First-principles data

Within r2SCAN with spin–orbit coupling, PtP2S6 [C2, #5] (remark: The undoped crystal's own electrons and holes change the coefficient by 10 μV/K or more up to 10¹⁸ per cm³ at 900 K, and the second set's often at heavier doping and lower temperature too. Those values hang on the gap, and on giving electrons and holes the same relaxation time. r2SCAN usually makes a gap too narrow. HSE06 gives these bands a gap of 1.85 eV) is found to have an intrinsic thermopower at 600 K with a scattering rate proportional to the density of states of -204 uV/K and an intrinsic thermopower at 900 K with a scattering rate proportional to the density of states of -165 uV/K.

Within HSE06 with spin–orbit coupling, Sr2ScTaS6 [P21/c] is found to have an intrinsic thermopower at 900 K with a scattering rate proportional to the density of states of -126 uV/K.

Zn4TeSe3 [R3m] was studied in r2SCAN with spin–orbit coupling (remark: The undoped crystal's own electrons and holes change the coefficient by 10 μV/K or more up to 10¹⁸ per cm³ at 900 K, and the second set's often at heavier doping and lower temperature too. Those values hang on the gap, and on giving electrons and holes the same relaxation time. r2SCAN usually makes a gap too narrow. HSE06 gives these bands a gap of 1.24 eV), where its intrinsic thermopower at 600 K with a scattering rate proportional to the density of states equals -640 uV/K.

Within HSE06 with spin–orbit coupling, ordered Mg0.5Hg0.5Te [I-42d, #122] is found to have an intrinsic thermopower at 900 K with a scattering rate proportional to the density of states of -756 uV/K.

Within r2SCAN with spin–orbit coupling, K2PtAs2 [Cmcm] (remark: The undoped crystal's own electrons and holes change the coefficient by 10 μV/K or more up to 10¹⁸ per cm³ at 300 K, up to 10²⁰ at 600 K and up to 10²⁰ at 900 K, and the second set's often at heavier doping and lower temperature too. Those values hang on the gap, and on giving electrons and holes the same relaxation time. r2SCAN usually makes a gap too narrow. HSE06 gives these bands a gap of 0.86 eV) is found to have an intrinsic thermopower at 300 K with a scattering rate proportional to the density of states of 233 uV/K, an intrinsic thermopower at 600 K with a scattering rate proportional to the density of states of 198 uV/K and an intrinsic thermopower at 900 K with a scattering rate proportional to the density of states of 167 uV/K.

Within HSE06 with spin–orbit coupling, magnesium silver antimonide (MgAgSb) [F-43m, #216] is found to have an intrinsic thermopower at 300 K with a scattering rate proportional to the density of states of -8 uV/K, an intrinsic thermopower at 600 K with a scattering rate proportional to the density of states of -9 uV/K and an intrinsic thermopower at 900 K with a scattering rate proportional to the density of states of -10 uV/K.

thorium oxysulfide (ThOS) [P4/nmm, #129] was studied in HSE06 with spin–orbit coupling, where its intrinsic thermopower at 900 K with a scattering rate proportional to the density of states equals -840 uV/K.

Within HSE06 with spin–orbit coupling, ordered BaTe0.5Se1.5 [Immm, #71] is found to have an intrinsic thermopower at 300 K with a scattering rate proportional to the density of states of -4 uV/K, an intrinsic thermopower at 600 K with a scattering rate proportional to the density of states of -12 uV/K and an intrinsic thermopower at 900 K with a scattering rate proportional to the density of states of -32 uV/K.

Within r2SCAN with spin–orbit coupling, Zn2Ag2TeO6 [C2/m, #12] (remark: The undoped crystal's own electrons and holes change the coefficient by 10 μV/K or more up to 10¹⁸ per cm³ at 900 K, and the second set's often at heavier doping and lower temperature too. Those values hang on the gap, and on giving electrons and holes the same relaxation time. r2SCAN usually makes a gap too narrow. HSE06 gives these bands a gap of 2.12 eV) is found to have an intrinsic thermopower at 600 K with a scattering rate proportional to the density of states of -929 uV/K and an intrinsic thermopower at 900 K with a scattering rate proportional to the density of states of -633 uV/K.

Within HSE06 with spin–orbit coupling, Sn2Pt2NbY [Pmn2_1, #31] is found to have an intrinsic thermopower at 600 K with a scattering rate proportional to the density of states of -119 uV/K and an intrinsic thermopower at 900 K with a scattering rate proportional to the density of states of -42 uV/K.

CuBSeS [Cc] was studied in r2SCAN with spin–orbit coupling, where its intrinsic thermopower at 900 K with a scattering rate proportional to the density of states equals -632 uV/K.

Within r2SCAN with spin–orbit coupling, tin(II) sulfide (SnS) [Cmcm, #63] (remark: The undoped crystal's own electrons and holes change the coefficient by 10 μV/K or more up to 10¹⁹ per cm³ at 900 K, and the second set's often at heavier doping and lower temperature too. Those values hang on the gap, and on giving electrons and holes the same relaxation time. r2SCAN usually makes a gap too narrow. HSE06 gives these bands a gap of 1.31 eV) is found to have an intrinsic thermopower at 600 K with a scattering rate proportional to the density of states of -708 uV/K and an intrinsic thermopower at 900 K with a scattering rate proportional to the density of states of -478 uV/K.

Within r2SCAN with spin–orbit coupling, Bi2TeS2 [R3m, #160] (remark: The undoped crystal's own electrons and holes change the coefficient by 10 μV/K or more up to 10¹⁸ per cm³ at 300 K, up to 10¹⁹ at 600 K and up to 10²⁰ at 900 K, and the second set's often at heavier doping and lower temperature too. Those values, of which some even have their sign reversed, hang on the gap, and on giving electrons and holes the same relaxation time. r2SCAN usually makes a gap too narrow. HSE06 gives these bands a gap of 0.31 eV) is found to have an intrinsic thermopower at 300 K with a scattering rate proportional to the density of states of -316 uV/K, an intrinsic thermopower at 600 K with a scattering rate proportional to the density of states of -196 uV/K and an intrinsic thermopower at 900 K with a scattering rate proportional to the density of states of -144 uV/K.

Na2HgPb [F-43m] was studied in r2SCAN with spin–orbit coupling (remark: The undoped crystal's own electrons and holes change the coefficient by 10 μV/K or more up to 10²⁰ per cm³ at 300 K, up to 10²¹ at 600 K and up to 10²¹ at 900 K, and the second set's often at heavier doping and lower temperature too. Those values, of which some even have their sign reversed, hang on the overlap, and on giving electrons and holes the same relaxation time. r2SCAN can close a real gap. HSE06 gives these bands no gap), where its intrinsic thermopower at 300 K with a scattering rate proportional to the density of states equals -7 uV/K, its intrinsic thermopower at 600 K with a scattering rate proportional to the density of states equals -6 uV/K and its intrinsic thermopower at 900 K with a scattering rate proportional to the density of states equals -1 uV/K.

Within r2SCAN with spin–orbit coupling, Ca2SrTe3 [Immm, #71] is found to have an intrinsic thermopower at 900 K with a scattering rate proportional to the density of states of -79 uV/K.

Within r2SCAN with spin–orbit coupling, wurtzite-stannite CdCu2SiSe4 (remark: The undoped crystal's own electrons and holes change the coefficient by 10 μV/K or more up to 10¹⁸ per cm³ at 900 K, and the second set's often at heavier doping and lower temperature too. Those values hang on the gap, and on giving electrons and holes the same relaxation time. r2SCAN usually makes a gap too narrow. HSE06 gives these bands a gap of 1.53 eV) is found to have an intrinsic thermopower at 600 K with a scattering rate proportional to the density of states of -646 uV/K and an intrinsic thermopower at 900 K with a scattering rate proportional to the density of states of -418 uV/K.

Within r2SCAN with spin–orbit coupling, Be2Cu [Fd-3m, #227] (remark: The undoped crystal's own electrons and holes change the coefficient by 10 μV/K or more up to 10²¹ per cm³ at 300 K, up to 10²¹ at 600 K and up to 10²¹ at 900 K, and the second set's often at heavier doping and lower temperature too. Those values, of which some even have their sign reversed, hang on the overlap, and on giving electrons and holes the same relaxation time. r2SCAN can close a real gap) is found to have an intrinsic thermopower at 300 K with a scattering rate proportional to the density of states of -1 uV/K, an intrinsic thermopower at 600 K with a scattering rate proportional to the density of states of -3 uV/K and an intrinsic thermopower at 900 K with a scattering rate proportional to the density of states of -4 uV/K.

SrSbSe2F [P4/nmm] was studied in HSE06 with spin–orbit coupling, where its intrinsic thermopower at 600 K with a scattering rate proportional to the density of states equals 40 uV/K and its intrinsic thermopower at 900 K with a scattering rate proportional to the density of states equals 44 uV/K.

Within HSE06 with spin–orbit coupling, SrCuP [P63/mmc] is found to have an intrinsic thermopower at 300 K with a scattering rate proportional to the density of states of 556 uV/K, an intrinsic thermopower at 600 K with a scattering rate proportional to the density of states of 312 uV/K and an intrinsic thermopower at 900 K with a scattering rate proportional to the density of states of 228 uV/K.

Within r2SCAN with spin–orbit coupling, ZrRhSb [F-43m] (remark: The undoped crystal's own electrons and holes change the coefficient by 10 μV/K or more up to 10¹⁸ per cm³ at 900 K, and the second set's often at heavier doping and lower temperature too. Those values hang on the gap, and on giving electrons and holes the same relaxation time. HSE06 gives these bands a gap of 1.49 eV) is found to have an intrinsic thermopower at 600 K with a scattering rate proportional to the density of states of 842 uV/K and an intrinsic thermopower at 900 K with a scattering rate proportional to the density of states of 513 uV/K.

Within r2SCAN with spin–orbit coupling, ordered Bi2Te0.5S2.5 [C2/m, #12] (remark: The undoped crystal's own electrons and holes change the coefficient by 10 μV/K or more up to 10¹⁸ per cm³ at 300 K, up to 10²⁰ at 600 K and up to 10²⁰ at 900 K, and the second set's often at heavier doping and lower temperature too. Those values, of which some even have their sign reversed, hang on the gap, and on giving electrons and holes the same relaxation time. r2SCAN usually makes a gap too narrow. HSE06 gives these bands a gap of 0.33 eV) is found to have an intrinsic thermopower at 300 K with a scattering rate proportional to the density of states of -331 uV/K, an intrinsic thermopower at 600 K with a scattering rate proportional to the density of states of -200 uV/K and an intrinsic thermopower at 900 K with a scattering rate proportional to the density of states of -157 uV/K.

Within HSE06 with spin–orbit coupling, Ba4RbSb3O [I4/mcm, #140] is found to have an intrinsic thermopower at 900 K with a scattering rate proportional to the density of states of -292 uV/K.

calcium titanium sulfide (CaTiS3) [Pnma, #62] was studied in r2SCAN with spin–orbit coupling (remark: The undoped crystal's own electrons and holes change the coefficient by 10 μV/K or more up to 10¹⁸ per cm³ at 600 K and up to 10¹⁹ at 900 K, and the second set's often at heavier doping and lower temperature too. Those values, of which some even have their sign reversed, hang on the gap, and on giving electrons and holes the same relaxation time. r2SCAN usually makes a gap too narrow. HSE06 gives these bands a gap of 1.00 eV), where its intrinsic thermopower at 300 K with a scattering rate proportional to the density of states equals 775 uV/K, its intrinsic thermopower at 600 K with a scattering rate proportional to the density of states equals 359 uV/K and its intrinsic thermopower at 900 K with a scattering rate proportional to the density of states equals 199 uV/K.

Within r2SCAN with spin–orbit coupling, LiGaRh4O8 [F-43m] (remark: The undoped crystal's own electrons and holes change the coefficient by 10 μV/K or more up to 10¹⁹ per cm³ at 900 K, and the second set's often at heavier doping and lower temperature too. Those values, of which some even have their sign reversed, hang on the gap, and on giving electrons and holes the same relaxation time. r2SCAN usually makes a gap too narrow. HSE06 gives these bands a gap of 2.67 eV; The holes are so heavy that they may hop rather than move in bands, which the calculation assumes) is found to have an intrinsic thermopower at 900 K with a scattering rate proportional to the density of states of -662 uV/K.

Within HSE06 with spin–orbit coupling, Ca4Sb2S [I-42d, #122] is found to have an intrinsic thermopower at 900 K with a scattering rate proportional to the density of states of 760 uV/K.

LaAsP4 [P2_1/m, #11] was studied in r2SCAN with spin–orbit coupling (remark: The undoped crystal's own electrons and holes change the coefficient by 10 μV/K or more up to 10¹⁸ per cm³ at 300 K, up to 10¹⁹ at 600 K and up to 10²⁰ at 900 K, and the second set's often at heavier doping and lower temperature too. Those values, of which some even have their sign reversed, hang on the gap, and on giving electrons and holes the same relaxation time. r2SCAN usually makes a gap too narrow. HSE06 gives these bands a gap of 0.63 eV), where its intrinsic thermopower at 300 K with a scattering rate proportional to the density of states equals -442 uV/K, its intrinsic thermopower at 600 K with a scattering rate proportional to the density of states equals -270 uV/K and its intrinsic thermopower at 900 K with a scattering rate proportional to the density of states equals -199 uV/K.

Within HSE06 with spin–orbit coupling, ordered Hg0.5Cd0.5Se [Pmn2_1, #31] is found to have an intrinsic thermopower at 300 K with a scattering rate proportional to the density of states of -926 uV/K, an intrinsic thermopower at 600 K with a scattering rate proportional to the density of states of -447 uV/K and an intrinsic thermopower at 900 K with a scattering rate proportional to the density of states of -288 uV/K.

Cd2Ba5Sb4O2 [C2/m, #12] was studied in r2SCAN with spin–orbit coupling (remark: The undoped crystal's own electrons and holes change the coefficient by 10 μV/K or more up to 10¹⁸ per cm³ at 300 K, up to 10²⁰ at 600 K and up to 10²⁰ at 900 K, and the second set's often at heavier doping and lower temperature too. Those values, of which some even have their sign reversed, hang on the gap, and on giving electrons and holes the same relaxation time. r2SCAN usually makes a gap too narrow. HSE06 gives these bands a gap of 0.37 eV), where its intrinsic thermopower at 600 K with a scattering rate proportional to the density of states equals -83 uV/K and its intrinsic thermopower at 900 K with a scattering rate proportional to the density of states equals -121 uV/K.

Within r2SCAN with spin–orbit coupling, AgSbS [Pnma, #62] (remark: The undoped crystal's own electrons and holes change the coefficient by 10 μV/K or more up to 10¹⁸ per cm³ at 300 K, up to 10¹⁹ at 600 K and up to 10²⁰ at 900 K, and the second set's often at heavier doping and lower temperature too. Those values, of which some even have their sign reversed, hang on the gap, and on giving electrons and holes the same relaxation time. r2SCAN usually makes a gap too narrow) is found to have an intrinsic thermopower at 300 K with a scattering rate proportional to the density of states of 350 uV/K, an intrinsic thermopower at 600 K with a scattering rate proportional to the density of states of 113 uV/K and an intrinsic thermopower at 900 K with a scattering rate proportional to the density of states of 14 uV/K.

Within r2SCAN with spin–orbit coupling, D024 HfPt3 [P63/mmc] (remark: The undoped crystal's own electrons and holes change the coefficient by 10 μV/K or more up to 10²⁰ per cm³ at 300 K, up to 10²¹ at 600 K and up to 10²¹ at 900 K, and the second set's often at heavier doping and lower temperature too. Those values, of which some even have their sign reversed, hang on the overlap, and on giving electrons and holes the same relaxation time. HSE06 gives these bands no gap) is found to have an intrinsic thermopower at 300 K with a scattering rate proportional to the density of states of 5 uV/K, an intrinsic thermopower at 600 K with a scattering rate proportional to the density of states of -1 uV/K and an intrinsic thermopower at 900 K with a scattering rate proportional to the density of states of -7 uV/K.

CrB-type vanadium monoboride [Cmcm, #63] was studied in HSE06 with spin–orbit coupling, where its intrinsic thermopower at 300 K with a scattering rate proportional to the density of states equals -5 uV/K, its intrinsic thermopower at 600 K with a scattering rate proportional to the density of states equals -7 uV/K and its intrinsic thermopower at 900 K with a scattering rate proportional to the density of states equals -11 uV/K.

Cs2Pd3Se4 [Fmmm] was studied in r2SCAN with spin–orbit coupling (remark: The undoped crystal's own electrons and holes change the coefficient by 10 μV/K or more up to 10¹⁸ per cm³ at 900 K, and the second set's often at heavier doping and lower temperature too. Those values hang on the gap, and on giving electrons and holes the same relaxation time. r2SCAN usually makes a gap too narrow. HSE06 gives these bands a gap of 1.80 eV), where its intrinsic thermopower at 600 K with a scattering rate proportional to the density of states equals -483 uV/K and its intrinsic thermopower at 900 K with a scattering rate proportional to the density of states equals -373 uV/K.